| crystal | symmetry | method | result |
|---|---|---|---|
| half-Heusler BiPtYb | - | r2SCAN+rVV10 | unit-cell volume (Z = 4) 296.9 Å³ |
| Cs4AuH3 | Pmm2 | DFT-HSE06 | unit-cell volume 307.9 Å³; number of formula units Z 1 |
| AgGeAs | P42/mmc, No. 131 | DFT-PBEsol | unit-cell volume 131.5 Å³; number of formula units Z 2; volume per atom 21.92 Å³ |
| CaIrGaZn | R3m | DFT-PBEsol | unit-cell volume (hexagonal axes) 243.8 Å³; number of formula units Z 3 |